* BaMgScF7(10-2) (P2_1/c): r2SCAN+U surface ionisation energy 8.91 eV
* RuSbTe(010) (P2_1), top layer Te, then Ru, from the bulk band edges: r2SCAN surface ionisation energy 5.00 eV
* BaCa(CO3)2 (P21/m), (10-1) surface, ending in O over BaCO, from the bulk band edges: r2SCAN surface ionisation energy 5.80 eV
* SrBi2O4(0001) (R-3m), top layer BiO, then O, from the bulk band edges: HSE06 surface ionisation energy 4.95 eV